Simulation summary

Boltzmann equation in r2SCAN+U run on AlCr(BO3)2 [R-3, No. 148], temperature: 300 (remark: without scattering by spins) finished: r2SCAN+U direction-averaged lattice thermal conductivity κL at 300 K = 41.1 W/mK, lattice thermal conductivity along the least conductive direction at 300 K (BTE, r2SCAN+U) = 37.09 W/mK, lattice thermal conductivity anisotropy κ_max/κ_min at 300 K (r2SCAN+U, BTE) = 1.16
r2SCAN+rVV10 run on InSiTe3(0001) (P-31m) with a MgPd(111) (Pm-3m) overlayer finished: shortest interfacial contact distance = 2.39 angstrom, interface dipole Δ = -0.30 eV